Computed values

V3Ir2Ga3 (P-62m)
functional: DFT-r2SCAN
electrons per atom (filled shells, Ga 4p): 2.3
band centre from the Fermi level (filled shells, Ga 4p): -3.60 eV

Tl3Ba2PaS6 (C2/m)
functional: r²SCAN+rVV10 shifted to the HSE06 gap
refractive index at long wavelengths: 2.43
electronic permittivity: 5.92
refractive index at 589 nm: 2.59
birefringence at long wavelengths: 0.065
birefringence at 589 nm: 0.092
Abbe number: 11

Cu<sub>2</sub>Ga<sub>2</sub>Se<sub>3</sub>S (C2)
functional: r²SCAN with spin–orbit coupling
valence split off energy: 0.096 eV
valence spin splitting: 4 meV
valence spin splitting coefficient α: 0.27 eV Å
conduction spin splitting: 1 meV
conduction spin splitting coefficient α: 0.23 eV Å

Hf<sub>6</sub>ZnGa (P4/mmm)
functional: DFT-r2SCAN
plasma frequency: 3.51 eV
rms Fermi velocity: 3.24 ×10⁵ m/s
resistivity times mean free path: 14.3 ×10⁻¹⁶ Ω m²
lowest plasma frequency: 3.44 eV
highest plasma frequency: 3.64 eV
resistivity times mean free path along best axis: 14.0 ×10⁻¹⁶ Ω m²